Compound & Space group & Functional & Remark & Enthalpy of formation [eV atom⁻¹] \\
\hline
Ba2MgGe2O7 & P-421m & DFT-HSE06 & - & -2.47 \\
Hf$_2$TiSe$_5$S & No. 8 & DFT-r2SCAN & doubtful: it includes the strain energy of another functional's geometry & -1.49 \\
Ag(BF$_4$)F & No. 15 & DFT-r2SCAN & - & -2.32 \\
LaYNiS$_5$ & No. 9 & r2SCAN+rVV10 & - & -1.61 \\
RbMg2PuCl8 & P-1 & r2SCAN+rVV10 & - & -2.25 \\
EuMgAl$_3$ & No. 119 & DFT-r2SCAN & - & -0.29 \\
PbMgCd$_4$O$_2$(OH)$_6$F$_4$ & No. 6 & r2SCAN+rVV10 & - & -1.68 \\
MgRuO4F & C2/m & DFT-HSE06 & - & -1.46 \\
YGa$_4$N$_5$ & No. 31 & DFT-r2SCAN & - & -0.88 \\
Ba2MgIrO6 & P-3m1 & DFT-r2SCAN & - & -2.30 \\
ScPt$_2$In & No. 194 & TM & - & -0.84 \\
Ta$_4$C$_2$SeS$_3$ & No. 6 & OFR2 & doubtful: it includes the strain energy of another functional's geometry & -1.02 \\
Ti$_4$ZnN$_2$ & No. 63 & DFT-r2SCAN & - & -1.28 \\
SrPtGa$_3$ & No. 107 & PET-OMAD-S (machine-learned potential) & - & -0.69 \\
LaAuSe$_2$ & No. 12 & DFT (LDA) & - & -1.12 \\
ZnSbI & No. 63 & r2SCAN+rVV10 & - & -0.49 \\